First-principles data

CrMn2SbS6 [Cm] by r²SCAN+rVV10 (remark: the magnetic order is undecided) -> total magnetic moment 0.00 μB/formula unit
ZnCoNaH6 [P3m1] by r2SCAN meta-GGA -> total magnetic moment 0.00 μB per formula unit
GaInTeSe [R3m] by HSE06+D3 -> net magnetic moment 0.00 μB per formula unit
Ti6ZnGa2 [C2/m] by r2SCAN meta-GGA -> magnetic moment 0.00 μB/formula unit
LaMoN3 [R3c] by r²SCANh -> total spin moment 0.00 μB per formula unit
TiScNaO4 [Pnma] by r²SCAN+rVV10 -> magnetic moment 0.00 μB per formula unit
IrAl3S6 [Cc] by r²SCAN+rVV10 -> magnetic moment 0.00 μB/formula unit
Fe8Hf3Mg [R3m] by r2SCAN meta-GGA -> magnetic moment 14.78 μB per formula unit
Bi3TlO4Br2 [P4/mmm] by r²SCAN+rVV10 -> net magnetic moment 0.00 μB per formula unit
Bi3Ti3O11 [P2/c] by r2SCAN meta-GGA -> total magnetic moment per formula unit 0.00 μB
Fe2CsSb2 [I4/mmm] by AM05 (remark: doubtful: the cells may differ in a second way, such as a distortion that only some of them made, so their differences needn't come from the stated change; another spin order may be lower) -> magnetic moment per formula unit 3.70 μB
HfTi2N [Cmmm] by r2SCAN meta-GGA -> magnetic moment 0.00 μB/formula unit
half-Heusler NiDySb by DFT-LDA (remark: other calculations of this phase find no net moment) -> magnetic moment per formula unit 4.95 μB
InMgSc [P63/mmc] by r2SCAN meta-GGA -> total spin moment 0.00 μB per formula unit
UCs2Br6 [I4/mmm] by r²SCAN+rVV10 (remark: the magnetic order is undecided) -> net magnetic moment 0.00 μB/formula unit
wurtzite AlAs by r²SCAN+rVV10 -> magnetic moment per formula unit 0.00 μB
Sc2Co3Cu2Au2 [Fmm2] by GGA-PBEsol (remark: another spin order may be lower) -> total magnetic moment 3.31 μB per formula unit
Sr2FeBiO6 [I4/mmm] by r2SCAN meta-GGA -> net moment 0.00 μB/formula unit
AgScC [Ama2] by r2SCAN meta-GGA -> net moment 0.00 μB/formula unit
WMnSrBaO6 [F-43m] by HSE12s (remark: other calculations of this phase find no net moment) -> magnetic moment 5.0 μB/formula unit
Ni3Rb2Se4 [Fddd] by r2SCAN meta-GGA -> net moment m per formula unit 0.00 Bohr magnetons
argutite (GeO2) by r²SCAN+rVV10 -> net moment per formula unit 0.00 μB
CsCl-type RhHo by HSE06+D3 (remark: 4f moments left out) -> magnetic moment 0.00 μB per formula unit
In3PtNa4O8 [C2/m] by r2SCAN meta-GGA -> net moment 0.00 μB/formula unit